Computed values

Pt4Al5Si3 (P-43m) | r²SCAN, for the best-conducting or the mean polarisation | lowest plasmon energy (best-conducting or mean polarization): 2.56 eV
Sc2Ni2Sn (P4/mbm) | r²SCAN, for the best-conducting or the mean polarisation (remark: above a zero of ε1 at 2.21 eV that is too damped to count) | lowest plasmon energy (best-conducting or mean polarization): 14.72 eV
Ta3N4 (Amm2) | r²SCAN, for the best-conducting or the mean polarisation | lowest plasmon energy (best-conducting or mean polarization): 1.18 eV
cubic PbMoO3 | r²SCAN, for the best-conducting or the mean polarisation | lowest plasmon energy (best-conducting or mean polarization): 11.88 eV